{"compound": "ThRu4P12", "space_group": "Im-3", "method": "r2SCAN", "electrons per atom (filled shells, Th 6d)": 2.5, "band centre from the valence band top (filled shells, Th 6d) [eV]": -5.28, "electrons per atom (filled shells, Th 5f)": 0.8, "band centre from the valence band top (filled shells, Th 5f) [eV]": -2.60, "electrons per atom (filled shells, Ru 4d)": 7.3, "band centre from the valence band top (filled shells, Ru 4d) [eV]": -3.37}
{"compound": "rhombohedral Rb4TlLa3O8", "space_group": "R-3m, No. 166", "method": "r2SCAN", "electrons per atom (filled shells, La 5d)": 1.2, "band centre from the valence band top (filled shells, La 5d) [eV]": -1.51, "electrons per atom (filled shells, La 4f)": 0.2, "band centre from the valence band top (filled shells, La 4f) [eV]": -0.61, "electrons per atom (filled shells, O 2p)": 4.9, "band centre from the valence band top (filled shells, O 2p) [eV]": -0.94}
{"compound": "Ti5Fe4Au", "space_group": "P4/mmm", "method": "r2SCAN", "electrons per atom (filled shells, Ti 3d)": 2.9, "band centre from the Fermi level (filled shells, Ti 3d) [eV]": -1.98, "electrons per atom (filled shells, Fe 3d)": 6.9, "band centre from the Fermi level (filled shells, Fe 3d) [eV]": -2.09, "electrons per atom (filled shells, Au 5d)": 9.6, "band centre from the Fermi level (filled shells, Au 5d) [eV]": -5.42}
{"compound": "cubic Cr3Al", "space_group": "Pm-3n, No. 223", "method": "r2SCAN", "electrons per atom (filled shells, Cr 3d)": 5.0, "band centre from the Fermi level (filled shells, Cr 3d) [eV]": -2.52, "electrons per atom (filled shells, Al 3p)": 2.6, "band centre from the Fermi level (filled shells, Al 3p) [eV]": -3.32}
{"compound": "C22H26N4O2S2", "space_group": "P-1", "method": "r2SCAN+rVV10", "electrons per atom (filled shells, C 2p)": 2.8, "band centre from the valence band top (filled shells, C 2p) [eV]": -5.02, "electrons per atom (filled shells, H 1s)": 0.7, "band centre from the valence band top (filled shells, H 1s) [eV]": -5.69, "electrons per atom (filled shells, O 2p)": 4.6, "band centre from the valence band top (filled shells, O 2p) [eV]": -3.84}
{"compound": "monoclinic BiCo2BP2O10", "space_group": "P2_1/m, No. 11", "method": "r2SCAN+U", "electrons per atom (filled shells, B 2p)": 1.0, "band centre from the valence band top (filled shells, B 2p) [eV]": -6.54, "electrons per atom (filled shells, P 3p)": 1.1, "band centre from the valence band top (filled shells, P 3p) [eV]": -6.10, "electrons per atom (filled shells, O 2p)": 5.1, "band centre from the valence band top (filled shells, O 2p) [eV]": -3.73}
{"compound": "Sc4Zn", "space_group": "I4/mmm", "method": "r2SCAN", "electrons per atom (filled shells, Sc 3d)": 1.9, "band centre from the Fermi level (filled shells, Sc 3d) [eV]": -0.96, "electrons per atom (filled shells, Zn 3d)": 9.9, "band centre from the Fermi level (filled shells, Zn 3d) [eV]": -7.15}
{"compound": "orthorhombic YCo2RhSi2", "space_group": "Imma, No. 74", "method": "r2SCAN", "electrons per atom (filled shells, Si 3p)": 2.9, "band centre from the Fermi level (filled shells, Si 3p) [eV]": -4.29}